Calculated properties

With r2SCAN, we obtain for ReMnB4 (P-6m2) a net magnetic moment of 0.00 μB per formula unit. Calculations on Ag12Hg6Ge5RuS24 (P1, #1) with r2SCANh yield a magnetic moment per formula unit of 0.00 μB. With rev-vdW-DF2, we obtain for V2MoSe6 (P-6m2, #187) (remark: another spin order may be lower) a net magnetic moment of 1.71 μB/formula unit. With PBEsol, we obtain for Lu3Pd2Ga9 (Immm) a total magnetic moment of 0.00 μB per formula unit. Calculations on Cs2Rb2RhO4 (Cm, #8) with LDA (remark: doubtful: the run may have ended in a false, metastable or unconverged electronic or spin state) yield a magnetic moment per formula unit of 0.05 μB. Calculations on ZnInGeN3 (C2221, #20) with r2SCAN+rVV10 yield a total magnetic moment of 0.00 μB/formula unit. With r2SCAN, we obtain for TaCoRu (P63/mmc) a total spin moment per formula unit of 0.00 μB. With PBE, we obtain for Na2Cu2TiSe4 (Pm, #6) a total spin moment per formula unit of 0.00 μB.